First-principles data

| Crystal | Space group | Theory | Energy above hull [meV/atom] | Cohesive energy [eV/atom] | Density [g/cm³] | Formation energy with spin-orbit coupling [eV/atom] |
|---|---|---|---|---|---|---|
| orthorhombic RbBa2NpO5 | Immm, No. 71 | r2SCAN meta-GGA | 12 | 5.55 | 6.31 | -2.964 |